compound & space group & functional & remark & result \\
\hline
hexagonal Pt$_5$La & P6/mmm, No. 191 & PBEsol + spin-orbit coupling & - & resistivity rise at 300 K 0.35 % per K; resistivity at 77 K 6.3 μΩ cm; resistivity of 8nm wire along best of three axes at 300 K 24 μΩ cm; current weighted mean free path at 300 K 4.3 nm; Drude lifetime at 300 K 9.4 fs; electronic thermal conductivity by Wiedemann Franz at 300 K 24 W/(m K) \\
orthorhombic ordered Mg$_{0.5}$Zn$_{0.5}$O & Pmc2$_1$, No. 26 & r2SCAN meta-GGA & - & mean electron mass 0.31 m_e \\
monoclinic TiBaSiO$_5$ & C2/c, No. 15 & r2SCAN meta-GGA & - & quadrupole coupling size (Ti) 66.1 MHz; highest NQR line (Ti) 13.6 MHz; field gradient Vzz (Si) -0.70 ×10²¹ V/m²; field gradient's asymmetry (Si) 0.50 \\
monoclinic UPb$_2$Tl$_2$S$_6$ & C2/m, No. 12 & r2SCAN+rVV10 & - & energy above hull 47 meV/atom; cohesive energy 4.08 eV/atom; density 6.55 g/cm³; formation energy with spin-orbit coupling -0.810 eV/atom \\
aluminum hafnium oxynitride glass (Hf/(Al+Hf) = 0.3, N/(N+O) = 0.32) & - & r2SCAN+rVV10 & a learned potential made the glass & electronic dielectric constant 4.02; static dielectric constant 14.2 \\
hexagonal Ru$_3$Mo & P6$_3$/mmc, No. 194 & r2SCAN meta-GGA & - & mean phonon frequency (Mo) 168 cm-1; mean phonon frequency (Ru) 183 cm-1 \\
Mg8Pd2Ga & Cm & r2SCAN meta-GGA & - & mean Bader basin volume (Mg) 7.9 Å³; mean Bader basin volume (Pd) 50.6 Å³; mean Bader basin volume (Ga) 47.4 Å³ \\
tetragonal AuCo$_2$Hf$_2$ & P4/mbm, No. 127 & DFT (PBEsol) & - & volume 15 Å³/atom \\